Within DFT-r2SCAN, Tl2Re3S6 (C2/c) is found to have an elastic constant (C11) of 77.3 GPa, an elastic constant (C12) of 25.8 GPa, an elastic constant (C13) of 21.8 GPa, an elastic constant (C22) of 62.8 GPa, an elastic constant (C23) of 34.3 GPa and an elastic constant (C33) of 79.8 GPa.

MgCN2 (R-3m) was studied in DFT-r2SCAN, where its lowest optical phonon at the zone centre (negative if imaginary) equals 260.6 cm⁻¹, its mean electronic relative permittivity equals 3.208, its long-wavelength refractive index (mean over directions) equals 1.791 and its birefringence (extraordinary less ordinary index) equals 0.505.

Within PET-MAD-S 1.6 (machine-learned potential), KCsLi<sub>2</sub>S<sub>2</sub> (P4mm, No. 99) is found to have a lowest optical phonon at the zone centre (negative if imaginary) of 76.16 cm⁻¹, a mean lattice thermal conductivity at 300 K of 1.834 W/(m K), a lattice thermal conductivity across the c axis at 300 K of 2.323 W/(m K), a lattice thermal conductivity along the c axis at 300 K of 0.857 W/(m K) and a mean lattice thermal conductivity at 300 K with a single isotope of each element of 1.843 W/(m K).

Ti36N43 (R3) was studied in DFT-r2SCAN, where its volume equals 10.2 Å³/atom.

Within r2SCAN+rVV10 shifted to the HSE06 gap, Rb<sub>4</sub>GeSiSe<sub>6</sub> (Cm, No. 8) is found to have a theoretical onset above band gap of 0.37 eV, an onset of direct absorption at 10 per μm of 3.96 eV, a direct absorption at 589 nm of 0.00 per μm and an efficiency of an ideal solar cell 0.5 μm thick by direct absorption of 4.8 %.

Within DFT-r2SCAN, Nb<sub>4</sub>SnC<sub>2</sub>Bi (P-6m2, No. 187) is found to have an electrons per atom (filled shells, C 2p) of 3.2, a band centre from the Fermi level (filled shells, C 2p) of -4.69 eV, an electrons per atom (filled shells, Bi 6s) of 1.7, a band centre from the Fermi level (filled shells, Bi 6s) of -11.90 eV, an electrons per atom (filled shells, Bi 6p) of 3.3 and a band centre from the Fermi level (filled shells, Bi 6p) of -3.95 eV.

C<sub>11</sub>H<sub>12</sub>N<sub>4</sub>S<sub>2</sub> (P-1, No. 2) was studied in r2SCAN+rVV10, where its energy above hull equals 237 meV/atom, its cohesive energy equals 4.75 eV/atom and its density equals 1.49 g/cm³.

Within r2SCAN+SOC, CuPt-ordered GaAlAs<sub>2</sub> (R3m, No. 160) is found to have a valence split off energy of 0.31 eV, a valence spin splitting of 0.00 meV, a conduction spin splitting of 0.00 meV and a conduction spin splitting coefficient α of 0.17 eV Å.